Compound; Symmetry; Method; Remark; Result
monoclinic TiMo3N4 (titanium molybdenum nitride); #10; TPSS; doubtful: it includes the strain energy of another functional's geometry; ΔH_f -0.75 eV atom⁻¹
Na(110) on HfN(110) (rock salt structure); -; r²SCAN+rVV10; -; "work of separation W_sep 1.57 J/m2; adhesion work (no more than twice the surface energy of the metal) 0.53 J/m2; equilibrium wetting angle θ_eq 0 deg; interlayer distance at the interface 2.10 Å"